formula; space group; system; method; result
CaAgGe2O6; C2/c, No. 15; (010) face, terminated by 2 O over Ag; r2SCAN; m_loc of the uppermost Ag sites 0.31 μ_B
VFePd6; P4/mmm, No. 123; -; r2SCAN; "CIELAB lightness L* 84; a* (CIELAB colour) 1; b* coordinate in CIELAB colour space -2; chroma C* 3"
NbPt9In2; P4/mmm, No. 123; -; r2SCAN; "shear modulus 81.3 GPa; Young's modulus E 218 GPa; Poisson's ratio σ 0.34; crystal density 18 g/cm3; incompressibility K 231 GPa; universal anisotropy 0.32"
F-43m CuI(110) on Fm-3m BaTe(100), fit 2; -; -; r²SCAN+rVV10; "separation work 0.391 J/m²; closest atomic contact across the interface 2.46 Å; interface dipole barrier 1.16 eV"